## CuCr2S4 (P2/m)
SCAN results
remark: other calculations of this phase find no net moment
total magnetic moment: 5.14 μB/formula unit

## Fe7 Ge4 (P6̄m2)
DFT (PBE) results
total magnetic moment: 12.94 μB/formula unit

## Fe1 Mn1 Si1 V1 (F4̄3m)
DFT (PBE) results
total magnetic moment: 0.00 μB/formula unit

## In1 Rb1 Se2 (I4/mcm)
r2SCAN meta-GGA results
total magnetic moment: 0.00 μB/formula unit

## Al6 Au5 O12 (P2/m)
r2SCAN meta-GGA results
total magnetic moment: 0.00 μB/formula unit

## Be1 C1 N2 (Cmc2₁)
r2SCAN meta-GGA results
total magnetic moment: 0.00 μB/formula unit

## Ni1 Ti1 V2 (P4mm)
r2SCAN meta-GGA results
total magnetic moment: 0.00 μB/formula unit

## Al1 Sb1 Te1 Zn1 (Pmn2₁)
r2SCAN+rVV10 results
total magnetic moment: 0.00 μB/formula unit

## YRhGaSb3 (P4/nmm)
r2SCAN+rVV10 results
remark: the magnetic order is undecided
total magnetic moment: 0.00 μB/formula unit

## Ca7 N10 Zn2 (I4/mmm)
r2SCAN meta-GGA results
total magnetic moment: 1.81 μB/formula unit

## Fe8 Nb1 Sn4 Ti3 (Pm3̄m)
r2SCAN meta-GGA results
total magnetic moment: 0.00 μB/formula unit

## Cu1 O1 Rb1 (R3̄c)
DFT (PBE) results
total magnetic moment: 0.00 μB/formula unit

## Ca1 Cu1 F4 (P2₁/c)
r2SCAN meta-GGA results
remark: another spin order may be lower
total magnetic moment: 1.00 μB/formula unit

## Cr1 Fe2 Li3 O6 (C2/m)
r2SCAN+U results
total magnetic moment: 0.00 μB/formula unit

## Zn16CO15 (Cm)
B3LYP results
total magnetic moment: 0.00 μB/formula unit

## Ag1 Sn1 U1 (P6₃/mmc)
DFT-LDA results
remark: another spin order may be lower
total magnetic moment: 2.46 μB/formula unit

## Ag1 Mn1 Se2 (R3m)
DFT-LDA results
remark: doubtful: it relaxed to a cell whose proportions differ from the given one's by over 8%
total magnetic moment: 2.20 μB/formula unit

## Co5 Ni2 Pt1 (I4/mmm)
AM05 results
remark: another spin order may be lower
total magnetic moment: 10.10 μB/formula unit

## Ba1 Ni1 Si1 (Pnma)
r2SCAN meta-GGA results
total magnetic moment: 0.00 μB/formula unit

## Cd1 Cu1 O2 (P3m1)
RPBE+D3 results
remark: another spin order may be lower
total magnetic moment: 0.69 μB/formula unit

## Ba4 O5 (Pm)
r2SCAN meta-GGA results
total magnetic moment: 0.00 μB/formula unit

## Nb5 Pb2 Te2 Tl1 (P4/mmm)
rev-vdW-DF2 results
total magnetic moment: 0.00 μB/formula unit

## Bi1 Cs3 F6 (Fm3̄m)
HSE06 hybrid DFT results
total magnetic moment: 0.00 μB/formula unit

## Nb6MoCo5 (Immm)
DFT-LDA results
remark: another spin order may be lower
total magnetic moment: 5.70 μB/formula unit

## Al2 La1 Zn2 (I4/mmm)
r2SCAN meta-GGA results
total magnetic moment: 0.00 μB/formula unit

## Sc6Ga2Al (Immm)
r2SCAN meta-GGA results
total magnetic moment: 0.00 μB/formula unit

## Ti7Fe5Co (Cm)
r2SCAN meta-GGA results
remark: doubtful; another spin order may be lower
total magnetic moment: 6.13 μB/formula unit

## Ca2 In1 Ni2 (Cmmm)
r2SCAN meta-GGA results
remark: the magnetic order is undecided
total magnetic moment: 0.19 μB/formula unit

## (HCl)(AsCl4)(Cl2)Cl (P-1)
r2SCAN+rVV10 results
total magnetic moment: 0.00 μB/formula unit

## Ge2 Ir1 Yb2 (C2/m)
r2SCAN meta-GGA results
total magnetic moment: 0.69 μB/formula unit

## Ag1 Ti1 (Pm3̄m)
TPSS results
remark: another spin order may be lower
total magnetic moment: 1.01 μB/formula unit

## ε-Mn₄N
HSE06 hybrid DFT results
total magnetic moment: 15.23 μB/formula unit